## AlAs
PET-OMAD-S (machine-learned potential) results
volume of the conventional unit cell (8 atoms): 183.2 Å³

## SC16 GaAs
SevenNet-l3i5 (machine-learned potential) results
volume of the conventional unit cell (16 atoms): 350.8 Å³

## monoclinic Rb₂I₂BrCl (Cm)
HSE06 results
volume of the conventional unit cell (12 atoms): 544.3 Å³

## Gd2RuC2Br (Amm2)
r²SCAN+rVV10 results
volume of the conventional unit cell (12 atoms): 229.4 Å³

## Mo2WVS8 (Pmm2)
r²SCAN+D3(BJ) results
volume of the conventional unit cell (Z = 1): 211.6 Å³

## cuprite Cu₂O
PET-MAD-S 1.6 (machine-learned potential) results
volume of the conventional unit cell (6 atoms): 76.31 Å³

## orthorhombic WGaB (Cmcm)
r²SCAN results
volume of the conventional unit cell (12 atoms): 139.1 Å³

## rhombohedral ordered Si₂.₅Ge₀.₅N₄ (R3̄m)
GGA-PBEsol results
volume of the conventional unit cell (hexagonal axes, 42 atoms): 361.6 Å³

## orthorhombic Sr₃Nb₄O₁₂ (Cmmm)
r²SCAN results
volume of the conventional unit cell: 510.7 Å³
number of formula units Z: 2

## triclinic H₂SeCl (P1)
optB86b-vdW results
volume of the conventional unit cell (8 atoms): 152.3 Å³
volume per atom: 19.04 Å³

## hexagonal VNb₅N₆ (P6̄m2)
PET-OMAD-S (machine-learned potential) results
volume of the conventional unit cell (12 atoms): 121.4 Å³

## cubic VPd₃ (Pm3̄m)
rSCAN results
remark: not the ground state
volume of the conventional unit cell (Z = 1): 58.46 Å³